In experiments on RuSi (phase not stated), the formation enthalpy is -67 kJ/mol (298 K). When RuSi (space group Pmmn, No. 59) is calculated with RPA@r2SCAN, the E_f is -0.4 eV atom⁻¹.
When BaPt3GeSb (space group Cmcm, No. 63) is calculated with r2SCAN, the main component V_zz of the EFG tensor at Ba is 4.21 ×10²¹ V/m², the EFG asymmetry parameter η at the Ba site is 0.81, the absolute value of eQV_zz/h at the barium nucleus is 24.0 MHz, the highest nuclear quadrupole resonance frequency of barium is 13.3 MHz, the main component V_zz of the EFG tensor at Ge is -8.63 ×10²¹ V/m² and the EFG asymmetry parameter η at the Ge site is 0.69.
We ran r2SCAN on Ti3Cu2 (space group I4/mmm) (on the lattice of Zr3Cu2) and found that its lowest optical-branch frequency at the BZ center (negative for an imaginary mode) is 104.8 cm⁻¹.
When CaRuRhGe2 (space group I-4m2) is calculated with r2SCAN (remark: metallic, and in good metals electrons carry most of the heat), the bulk modulus divided by modulus of rigidity is 1.89, the longitudinal wave speed c_L is 5.18 km/s, the shear-wave speed c_s is 2.89 km/s, the average sound velocity is 3.21 km/s, the Debye temperature θ_D is 365 K and the glass limit of κ_lat is 0.89 W/m-K.
We ran r2SCAN+rVV10 on K2HfSnTe4 (space group P2/m, No. 10) and found that its E_f is -1.0 eV atom⁻¹.
We ran r2SCAN on SmCu2Si2 (space group I4/mmm) (remark: metallic, and in good metals electrons carry most of the heat) and found that its bulk modulus divided by modulus of rigidity is 1.52, its longitudinal wave speed c_L is 5.77 km/s, its shear-wave speed c_s is 3.41 km/s, its average sound velocity is 3.78 km/s, its Debye temperature θ_D is 447 K and its glass limit of κ_lat is 1.1 W/m-K.
We ran r2SCAN with HSE06 band edges on Eu on Tm's site in Tm4O4(BO3)Cl (space group P21/c) (site 4e at 0.32 0.61 0.78) and found that its no-phonon line energy for hole trapping by the defect in charge state -1 is 3.61 eV, its lattice relaxation energy for hole capture by the -1 charge state is 0.89 eV, its average phonon energy ⟨ħω⟩ for hole trapping at a defect of charge -1 is 60 meV, its lower limit of the Huang-Rhys parameter for hole capture at q = -1 is 14.9, its classical hole capture barrier (q = -1) is 2.07 eV and its PL peak position for radiative hole capture by the -1 charge state is 2.72 eV.
We ran r2SCAN on Zr2Ni2As3 (space group C2/m, No. 12) and found that its ħω_p (intraband, unscreened) is 2.41 eV, its lowest principal unscreened plasma frequency is 2.17 eV, its lowest plasmon energy ħω_pl is 19.02 eV, its α_s (opaque sample) is 47 %, its fraction of daylight transmitted by a 10-nm-thick film is 27 % and its spectral width of the hyperbolic regime is 0.00 eV.
We ran r2SCAN+U on Nb9WO25 (space group C2, No. 5) and found that its total magnetic moment per atom is 0.0 Bohr magnetons per atom.
When Al(NH3)Br3 (space group R3m, No. 160) (element: N, hole: whole) is calculated with r2SCAN, with a whole hole, the N K-edge energy at the first inflection point (full core hole) is 403.9 eV, the N K-edge first-peak energy with a full core hole is 404.5 eV, the X-ray absorption cross section at the first maximum of the nitrogen K edge in the full-core-hole approximation is 5.446 Mb and the N K-edge XAS energy at maximum intensity, E_max (FCH) is 404.5 eV.
When a tin vacancy (VSn) in stannite-type Ag2ZnSnS4 (growth conditions giving the lowest defect formation energy) is calculated with r2SCAN with HSE06 band edges (remark: further charges may be stable), the formation energy in the +2 charge state with the Fermi level at the valence band maximum is 1.31 eV, the formation energy in the +1 charge state with the Fermi level at the valence band maximum is 2.35 eV, the formation energy in the 0 charge state with the Fermi level at the valence band maximum is 2.62 eV, the formation energy in the -1 charge state with the Fermi level at the valence band maximum is 3.14 eV and the formation energy in the -2 charge state with the Fermi level at the valence band maximum is 4.23 eV.
We ran r2SCAN+rVV10 on HfGe2F8 (space group C2/m, No. 12) and found that its E_f is -3.0 eV atom⁻¹.